Computed values

Y2Mo3Si4 [P21/c], (100) surface, ending in Si over Y | r2SCAN | work function 4.12 eV
L1₂-ordered AgPt₃ (311) surface, 4.8 Å thick film | PBEsol | work function 5.50 eV
orthorhombic Ag₂PdSe (130) surface [Cmcm, No. 63] | RPBE | work function 4.52 eV
rhombohedral Ag₄Mg₂ScY (0001) surface [R3̄m, No. 166], top layer Y, then Ag | r2SCAN | work function 2.64 eV
monoclinic Cu₂FeSc₈ (110) surface [C2/m, No. 12], 4.5 Å thick film | HSE06 | work function 2.96 eV
VRh [Cmmm], (100) surface, 8.6 Å film | PBEsol | work function 4.62 eV
TlTe [Fm-3m], (210) surface | r2SCAN | work function 4.89 eV
cubic AgCu₄Dy (110) surface [F4̄3m, No. 216], top layer DyCu₂Ag, then 2 Cu | r2SCAN | work function 3.35 eV
Mg2TiRh5B2 [P4/mbm], (100) surface, ending in Mg over Rh | r2SCAN | work function 4.15 eV
orthorhombic SnRu₆Hf₅ (001) surface [Immm, No. 71], 6.8 Å thick film | r2SCAN | work function 4.53 eV
orthorhombic GaNi₂Y₂ (100) surface [Immm, No. 71], 4.1 Å thick film | PBEsol | work function 3.44 eV
hexagonal In₃Ti₃Sc (101̄0) surface [P6₃/m, No. 176], 14.2 Å thick film | PBEsol | work function 3.74 eV